Calculated properties

Sc5ZrIr6 (space group Immm) was studied in r²SCAN, where its cell volume V equals 404.6 Å³ and its number of atoms in the cell equals 24.